With PBEsol, we obtain for L12 TiPt3 (Pm-3m) a unit cell volume of 59.24 Å³ and a number of atoms in the cell of 4.

With PBEsol, we obtain for N3 Y2 Zr1 (I4/mmm) a unit cell volume (Z = 2) of 159.9 Å³.

Calculations on zincblende CdSe (F-43m) with PET-OMAD-S (machine-learned potential) yield a unit cell volume (Z = 4) of 225.2 Å³.

With r2SCAN, we obtain for Cr2 Mn1 Na3 Se6 (C2/m) a unit cell volume (Z = 2) of 503.3 Å³.

With PET-MAD-S 1.6 (machine-learned potential), we obtain for Hf1 Ru1 Ti4 (P4/mmm) a unit cell volume (6 atoms) of 103.7 Å³ and a volume per atom of 17.28 Å³.

With rev-vdW-DF2, we obtain for O3-NaScO2 (R-3m) a unit cell volume (hexagonal axes, 12 atoms) of 140.5 Å³.

With PET-OMAD-S (machine-learned potential), we obtain for In2 Pt3 S2 (R-3m) a unit cell volume (hexagonal axes, Z = 3) of 396.4 Å³.

Calculations on Al2 C6 Cl10 N2 S4 (P-1) with rVV10 yield a unit cell volume of 519.2 Å³, a number of atoms in the cell of 24 and a volume per atom of 21.63 Å³.

Calculations on Br4 In3 K1 (Cmmm) with r2SCAN+SOC yield a unit cell volume of 582.6 Å³ and a number of atoms in the cell of 16.

With LDA, we obtain for NaH (Fm-3m) a unit cell volume (Z = 4) of 103.7 Å³.

Calculations on Bi2 Zr1 (Pnnm) with r2SCAN yield a unit cell volume (24 atoms) of 654.7 Å³.

With PET-OMat-S (machine-learned potential), we obtain for Sc2GaN3 (Cmcm) a unit cell volume of 265.6 Å³, a number of atoms in the cell of 24 and a volume per atom of 11.06 Å³.

Calculations on Ni1 O6 Rb3 (P1) with r2SCAN+U yield a unit cell volume (20 atoms) of 403.0 Å³.

Calculations on Ni1 Sc1 (Pm-3m) with HSE06 yield a unit cell volume of 31.44 Å³ and a number of atoms in the cell of 2.

With LDA, we obtain for SbGa2AlN4 (Pm) a unit cell volume (8 atoms) of 97.32 Å³.

With r2SCAN+D4, we obtain for Br2 I3 Nb1 (P-1) a unit cell volume of 443.6 Å³ and a number of formula units Z of 2.

With r2SCAN, we obtain for C1 Hf4 O1 (P2/m) a unit cell volume (6 atoms) of 94.08 Å³ and a volume per atom of 15.68 Å³.

Calculations on La1 Ru1 Si1 (P4/nmm) with r2SCAN yield a unit cell volume of 129.7 Å³ and a number of formula units Z of 2.

Calculations on Fe2SSe (P-6m2) with MACE-MPA-0 (machine-learned potential) yield a unit cell volume of 56.36 Å³ and a number of formula units Z of 1.

With PBEsol, we obtain for Mo2 Pt2 Ta1 Ti3 (I4mm) a unit cell volume (16 atoms) of 248.8 Å³.

With LDA, we obtain for YPdAs (P-6m2) a unit cell volume of 57.43 Å³ and a number of atoms in the cell of 3.

With r2SCAN, we obtain for Ga1 Pd2 Pt1 (Fmmm) a unit cell volume of 476.4 Å³, a number of atoms in the cell of 32 and a volume per atom of 14.89 Å³.

Calculations on N3 Ti2 Zr4 (Cm) with PBEsol yield a unit cell volume of 258.3 Å³ and a number of formula units Z of 2.

With r2SCAN, we obtain for As4 Cd3 O14 Zn1 (C2) a unit cell volume of 580.7 Å³ and a number of formula units Z of 2.

With SevenNet-0 (machine-learned potential), we obtain for Au2 In6 Sn1 (P-3m1) a unit cell volume (18 atoms) of 487.3 Å³.

With HSE06+D3, we obtain for marcasite-type OsP2 (Pnnm) a unit cell volume of 84.60 Å³, a number of formula units Z of 2 and a volume per atom of 14.10 Å³.

With r2SCAN, we obtain for HfFe4Ge2 (P42/mnm) a unit cell volume of 195.6 Å³ and a number of atoms in the cell of 14.

With PBEsol, we obtain for As1 Bi4 Sc5 (Immm) a unit cell volume (20 atoms) of 498.0 Å³.

With r2SCAN+D3(BJ), we obtain for C4 Mo1 Ti3 (C2/m) a unit cell volume (Z = 2) of 160.0 Å³.

Calculations on Mg1 Sn1 Zr2 (I4/mmm) with r2SCAN+D3(BJ)-ATM+SOC yield a unit cell volume of 171.2 Å³ and a number of formula units Z of 2.

Calculations on MgSc7Rh2Ag6 (I4mm) with HSE06 yield a unit cell volume of 608.6 Å³ and a number of formula units Z of 2.

Calculations on Sb2 Se3 V3 (P-62m) with PBEsol yield a unit cell volume of 155.5 Å³ and a number of formula units Z of 1.